Computed values

In2Sb2Te5S (Cm) / r2SCAN+D3(BJ)-ATM / cell volume (20 atoms): 621.5 Å³
KMg2Cd2P3 (R-3m) / r2SCAN+rVV10 / cell volume (hexagonal axes): 562.3 Å³ / number of atoms in the cell: 24
CsSrPS4 (P21/m) / PBE / cell volume: 423.2 Å³ / number of atoms in the cell: 14
PtSeTe (P3m1) / optB88-vdW / cell volume: 72.59 Å³ / number of atoms in the cell: 3 / volume per atom: 24.20 Å³
Ti2MoAl (Fm-3m) / PET-OMAD-S (machine-learned potential) / cell volume (Z = 4): 246.5 Å³
ZrGeSb (P4/nmm) / mBEEF / cell volume: 124.0 Å³ / number of atoms in the cell: 6
ZnGeSi2N4 (I-4) / PBEsol / cell volume: 178.8 Å³ / number of formula units Z: 2
BiSF (P4/nmm) / B3PW91 / cell volume: 107.7 Å³ / number of formula units Z: 2
ZrTiSi4 (F222) / PBE / cell volume (24 atoms): 371.4 Å³ / volume per atom: 15.48 Å³
BiMnO3 (R-3) / r2SCAN+U / cell volume (hexagonal axes, Z = 6): 371.4 Å³
BaBi5 (Immm) / PBEsol (remark: doubtful: it relaxed to a cell whose proportions differ from the given one's by over 8%) / cell volume: 399.1 Å³ / number of atoms in the cell: 12
pyrite-type PdSe2 / r2SCAN / cell volume: 242.7 Å³ / number of atoms in the cell: 12
Ca2La2Pd2CuAg (Cm) / PBEsol / cell volume (16 atoms): 389.0 Å³
Sr5Rh10Ni4B10 (Fmmm) / PBE / cell volume (Z = 4): 1569 Å³
Li4ZnTi8V4N17 (I4/m) / PBEsol / cell volume (68 atoms): 599.1 Å³
NbP (I41md) / MACE-MPA-0 (machine-learned potential) / cell volume: 124.3 Å³ / number of formula units Z: 4 / volume per atom: 15.54 Å³
Ba3Al3N5 (P-1) / HSE06 / cell volume: 354.0 Å³ / number of formula units Z: 2
HgZnTe2 (P3m1) / PBEsol / cell volume: 124.7 Å³ / number of formula units Z: 1
ZrTi2Ge (Cmcm) / r2SCAN / cell volume: 288.8 Å³ / number of atoms in the cell: 16
InF3 (R-3c) / SCAN / cell volume (hexagonal axes): 343.3 Å³ / number of atoms in the cell: 24
BaZn2AlGe (Fmm2) / HISS / cell volume (20 atoms): 440.5 Å³ / volume per atom: 22.03 Å³
Mg2HgZnS4 (P-4m2) / BEEF-vdW / cell volume (8 atoms): 188.1 Å³ / volume per atom: 23.51 Å³
Ga8Si (Pmma) / r2SCAN / cell volume: 1315 Å³ / number of atoms in the cell: 72
V2TiSi2C5 (P3m1) / PBEsol / cell volume (10 atoms): 111.9 Å³